Calculated properties

[MACE-MPA-0 (machine-learned potential)] Cu3AgCd2Si2Se4Te4 (space group C2): unit cell volume = 859.7 Å³, number of formula units Z = 2
[r2SCAN] Ta5W (space group Cmmm): unit cell volume = 211.7 Å³, number of atoms in the cell = 12
[PBEsol] BaMgSi (space group P4/nmm): unit cell volume (6 atoms) = 163.4 Å³
[r2SCAN] Mn4FeH (space group I4/m): unit cell volume (Z = 2) = 137.9 Å³, volume per atom = 11.49 Å³